Calculated properties

[r2SCAN+rVV10] MgOHBr (No. 62): formation energy = -1.87 eV per atom
[r2SCAN+rVV10] LaTh2C2 (P-3m1): formation energy = -0.28 eV per atom
[DFT-r2SCAN] VSiB (No. 141): formation energy = -0.60 eV per atom
[DFT-HSE06] AlSbO4 (Cmmm): formation energy = -2.14 eV per atom